{"compound": "Rb2HfF6", "space_group": "P4_2/mnm", "method": "r2SCAN shifted to the HSE06 gap", "onset of direct absorption at 1 per μm [eV]": 9.14, "theoretical onset above band gap [eV]": 0.33, "onset of direct absorption at 10 per μm [eV]": 10.06, "direct absorption at 589 nm [per μm]": 0.00, "efficiency of an ideal solar cell 0.5 μm thick by direct absorption [%]": 0.0}